{"compound": "monoclinic Rb₄K₂AsP", "space_group": "C2/m", "method": "HSE06 hybrid DFT", "cell volume (32 atoms) [Å³]": 1276, "volume per atom [Å³]": 39.88}
{"compound": "orthorhombic AgTe₅", "space_group": "Cmcm", "method": "rev-vdW-DF2", "cell volume (Z = 4) [Å³]": 713.0}